With PET-OMat-S (machine-learned potential), we obtain for β-bismuth orthoniobate a cell volume (Z = 4) of 341.2 Å³ and a volume per atom of 14.22 Å³.
Calculations on InGa2Al2Sb2As3 [Cm] with SevenNet-l3i5 (machine-learned potential) yield a cell volume of 545.3 Å³, a number of formula units Z of 2 and a volume per atom of 27.27 Å³.
Calculations on CdSrAsI [R-3m] with HSE06+D3(BJ) yield a cell volume (hexagonal axes) of 737.5 Å³ and a number of formula units Z of 6.
Calculations on CsI [Fm-3m] with PET-OMAD-S+D3(BJ) (machine-learned potential) yield a cell volume (Z = 4) of 413.3 Å³ and a volume per atom of 51.66 Å³.
Calculations on ZnN6O14 [Fdd2] with r²SCAN+rVV10 yield a cell volume of 2036 Å³ and a number of atoms in the cell of 168.
Calculations on ZnMgSSe [R3m] with r2SCAN yield a cell volume (hexagonal axes) of 546.1 Å³ and a number of formula units Z of 6.
With PET-OMat-S+D3(BJ) (machine-learned potential), we obtain for Ga3Se2S [Cm] a cell volume (24 atoms) of 565.3 Å³ and a volume per atom of 23.55 Å³.
With SevenNet-0 (machine-learned potential), we obtain for ZnCu2GeTeS3 [Cm] a cell volume (Z = 2) of 337.7 Å³ and a volume per atom of 21.11 Å³.